monoclinic Al2 As4 W1 in P2<sub>1</sub>, No. 4; r2SCAN+rVV10; volume of the conventional unit cell 1409 Å³; number of formula units Z 10
triclinic F2 K3 O5 Pu2 in P-1, No. 2; r2SCAN+U; volume of the conventional unit cell (24 atoms) 412.8 Å³
cubic Ca2 F1 N1 in Fd-3m, No. 227; PET-MAD-S 1.6 (machine-learned potential); volume of the conventional unit cell 985.4 Å³; number of atoms in the cell 64; volume per atom 15.40 Å³
A15 Nb<sub>3</sub>Au; PBE; volume of the conventional unit cell 143.6 Å³; number of formula units Z 2